{"formula": "Cs₃Mo₂O₆F₃", "sg": "No. 194", "xc": "r²SCAN", "r2SCAN band gap before spin-orbit correction [eV]": 4.58}
{"formula": "RbNaTiO₃", "sg": "No. 15", "xc": "r²SCAN", "r2SCAN band gap before spin-orbit correction [eV]": 4.07}
{"formula": "LaTeI", "sg": "Pmmn", "xc": "r²SCAN", "r2SCAN band gap before spin-orbit correction [eV]": 2.25}
{"formula": "C₁₄H₈O₄", "sg": "No. 14", "xc": "r²SCAN", "r2SCAN band gap before spin-orbit correction [eV]": 1.75}
{"formula": "CsPaOBr₄", "sg": "No. 12", "xc": "r²SCAN", "r2SCAN band gap before spin-orbit correction [eV]": 2.43}
{"formula": "Cs₃CuTeS₉", "sg": "No. 64", "xc": "r²SCAN", "r2SCAN band gap before spin-orbit correction [eV]": 1.52}
{"formula": "C₈H₈S₄", "sg": "No. 14", "xc": "r²SCAN", "r2SCAN band gap before spin-orbit correction [eV]": 2.06}
{"formula": "C₂H₆NI₂", "sg": "No. 2", "xc": "r²SCAN", "r2SCAN band gap before spin-orbit correction [eV]": 1.94}